First-principles data

We ran r2SCAN + spin-orbit coupling on hole transport in Ba2LiSi3 in Fddd, #70 (remark: The undoped crystal's own electrons and holes change the coefficient by 10 μV/K or more up to 10¹⁹ per cm³ at 300 K, up to 10²⁰ at 600 K and up to 10²¹ at 900 K, and the second set's often at heavier doping and lower temperature too. Those values, of which some even have their sign reversed, hang on the gap, and on giving electrons and holes the same relaxation time. r2SCAN usually makes a gap too narrow. HSE06 gives these bands a gap of 0.34 eV) and found that its absolute Seebeck coefficient S(T = 300 K) at doping level N = 1e+19 cm⁻³ is 382 μV/K, its absolute Seebeck coefficient S(T = 300 K) at doping level N = 1e+20 cm⁻³ is 224 μV/K and its absolute Seebeck coefficient S(T = 300 K) at doping level N = 1e+21 cm⁻³ is 53 μV/K.